SrPt3Ag2 (space group P6/mmm) | OFR2 | volume of the unit cell: 115.0 Å³ | number of atoms in the cell: 6
strontium cobalt osmium oxide Sr2CoOsO6 (space group P-1, triclinic) | r2SCAN | volume of the unit cell: 248.8 Å³ | number of formula units Z: 2
MgZn4SSe4 (space group R3m) | PET-OMat-S (machine-learned potential) | volume of the unit cell (hexagonal axes): 706.5 Å³ | number of formula units Z: 3
lanthanum indium scandium oxide La5InSc2O12 (space group P1, triclinic) | HSE06 | cell volume: 315.3 Å³ | number of atoms in the cell: 20 | volume per atom: 15.77 Å³
sodium magnesium aluminum sulfide NaMg2AlS4 (space group I-42m, tetragonal) | r2SCAN+D4 | cell volume (16 atoms): 358.8 Å³
zirconium manganese antimonide Zr5MnSb9 (space group P4/n, tetragonal) | PBE | volume of the unit cell: 710.4 Å³ | number of formula units Z: 2 | volume per atom: 23.68 Å³
Fe3PtSb8 (space group P2/m) | r2SCAN | volume of the unit cell (Z = 1): 260.6 Å³
stannane (space group C2/c, monoclinic) | r2SCAN+D3(BJ) (remark: doubtful: two programs disagree under rVV10) | unit-cell volume: 301.6 Å³ | number of atoms in the cell: 20
MgZnO2 (space group P-6m2) | LDA | unit-cell volume (4 atoms): 43.41 Å³ | volume per atom: 10.85 Å³
potassium mercury phosphide K4HgP2 (space group R-3m, rhombohedral) | PET-MAD-S 1.6 (machine-learned potential) | volume of the conventional unit cell (hexagonal axes, Z = 3): 744.5 Å³
hafnium ruthenium titanium nitride HfRuTi2N2 (space group Pm, monoclinic) | HSE06 | conventional cell volume (Z = 1): 74.75 Å³
As2BaO8Si (space group C2/m, monoclinic) | PBEsol | cell volume (Z = 2): 320.5 Å³
Ta-W compound Ta3W5 (space group Cmmm, orthorhombic) | EAM (force field) | cell volume (16 atoms): 264.4 Å³
Pd-Zn-Ga-Sn compound Pd4Zn2GaSn (space group P4/mmm, tetragonal) | PBEsol | unit cell volume (8 atoms): 118.6 Å³ | volume per atom: 14.83 Å³
GeSb2Se2Te2 (space group R-3m, rhombohedral) | PBEsol | unit cell volume (hexagonal axes): 552.7 Å³ | number of formula units Z: 3 | volume per atom: 26.32 Å³
B2 HfOs | SevenNet-0 (machine-learned potential) | unit cell volume: 34.65 Å³ | number of atoms in the cell: 2